Cd1 S4 Si1 Sr1 (I-4) by r²SCAN+rVV10 => mass density 3.61 g/cm^3, E_compound − E_competing phases 15 meV/atom, cohesive energy 4.22 eV per atom; vs experimental value: Cd1 S4 Si1 Sr1 (orthorhombic): density 3.559 g/cm³ (single crystal, calculated from X-ray cell)
Cd1 In2 Te4 (I-42m) by r²SCAN+rVV10 => mass density 5.76 g/cm^3, cohesive energy 2.85 eV per atom; vs experimental value: Cd1 In2 Te4 (defect chalcopyrite, I-4): density 5.9 g/cm³
B1 Be2 Li1 S4 (Pmn2₁) by PBEsol => mass density 2.36 g/cm^3
Ge1 Ni1 O6 Te1 (R3) by r2SCAN => mass density 6.16 g/cm^3, E_compound − E_competing phases 133 meV/atom, cohesive energy 4.31 eV per atom
BaLaNiO4 (I4mm) by r²SCAN+U => mass density 6.81 g/cm^3, electronic density of states at the Fermi level N(EF) 0.12 per eV per atom
Hg7 I2 Te6 (Imm2) by r2SCAN => mass density 7.28 g/cm^3, E_compound − E_competing phases 16 meV/atom, cohesive energy 1.53 eV per atom
Fe2ScS4 (C2/m) by PBE => mass density 3.12 g/cm^3, E_compound − E_competing phases 144 meV/atom, cohesive energy 4.62 eV per atom, electronic density of states at the Fermi level N(EF) 0.55 per eV per atom
Ge2 Sc1 Zr1 (Pmmn) by r2SCAN => mass density 6.18 g/cm^3, cohesive energy 5.25 eV per atom, electronic density of states at the Fermi level N(EF) 0.359 per eV per atom
Co1 K1 O4 Sn1 (P2₁/m) by r²SCAN+U => mass density 4.72 g/cm^3, E_compound − E_competing phases 25 meV/atom
WMnFe (Imma) by r2SCAN => mass density 12.75 g/cm^3, E_compound − E_competing phases 142 meV/atom, cohesive energy 5.15 eV per atom, electronic density of states at the Fermi level N(EF) 0.87 per eV per atom
KAcZr2O6 (Cm) by r2SCAN => mass density 6.34 g/cm^3, cohesive energy 6.76 eV per atom
Ba2 Cr1 O6 Os1 (R-3m) by r2SCAN => mass density 7.60 g/cm^3, E_compound − E_competing phases 7 meV/atom, cohesive energy 5.67 eV per atom
ordered MnSe₀.₂₅S₀.₇₅ (P-6m2) by r2SCAN => mass density 4.63 g/cm^3, E_compound − E_competing phases 35 meV/atom, cohesive energy 4.08 eV per atom
Rb2BeCo2S4 (P42/nnm) by r2SCAN => mass density 3.54 g/cm^3, E_compound − E_competing phases 21 meV/atom, cohesive energy 3.93 eV per atom
Y7Te8I5 (Imm2) by r²SCAN+rVV10 => mass density 5.05 g/cm^3, cohesive energy 4.49 eV per atom
Al3 B4 Be5 (P-4m2) by PBE => mass density 2.42 g/cm^3, cohesive energy 4.52 eV per atom, electronic density of states at the Fermi level N(EF) 0.14 per eV per atom
Cr2 F6 K1 (I-4m2) by r²SCAN+U => mass density 3.36 g/cm^3
cubic NaClO₃ by PBE => mass density 2.34 g/cm^3, E_compound − E_competing phases 78 meV/atom, cohesive energy 3.04 eV per atom; vs experimental value: density 2.5 g/cm³ (given as specific gravity)
Cl1 Fe1 O1 (Pmmn) by r²SCAN+U => mass density 3.46 g/cm^3; vs experimental value: density 3.606 g/cm³ (single crystal, X-ray density)
Bi2 N1 Ti6 (P-3m1) by r2SCAN => mass density 7.92 g/cm^3, cohesive energy 4.75 eV per atom, electronic density of states at the Fermi level N(EF) 0.88 per eV per atom
Be3 Pt6 Sc1 (P6₃mc) by r2SCAN => mass density 15.00 g/cm^3, cohesive energy 5.61 eV per atom, electronic density of states at the Fermi level N(EF) 0.433 per eV per atom
Ag3 Cs2 I7 (Pm) by r²SCAN+rVV10 => mass density 5.11 g/cm^3, E_compound − E_competing phases 41 meV/atom, cohesive energy 2.49 eV per atom
double perovskite Ba₂YUO₆ by r2SCAN => mass density 6.93 g/cm^3, cohesive energy 6.62 eV per atom
C7 Ca3 Li5 N5 (Cm) by r2SCAN => mass density 2.11 g/cm^3, cohesive energy 5.15 eV per atom